First-principles data

formula & space group & method & result & observed \\
\hline
monoclinic Ti4W3Os5Si6 & #5 & PBE & D_calc 11.85 g/cc; energy relative to competing phases 44 meV per atom; energy of cohesion 6.98 eV atom⁻¹; DOS at the Fermi level 0.44 per eV per atom & - \\
tetragonal Li4SeO5 & #79 & r2SCAN & D_calc 3.52 g/cc; energy relative to competing phases 30 meV per atom; energy of cohesion 4.01 eV atom⁻¹ & - \\
orthorhombic La4O4Se3 & #38 & r2SCAN & D_calc 6.10 g/cc; energy relative to competing phases -37 meV per atom; energy of cohesion 6.28 eV atom⁻¹ & density = 6.18 g/cm³ (X-ray density) \\
rhombohedral Li5S2Cl & #160 & r2SCAN & D_calc 1.66 g/cc; energy relative to competing phases 42 meV per atom; energy of cohesion 3.49 eV atom⁻¹ & - \\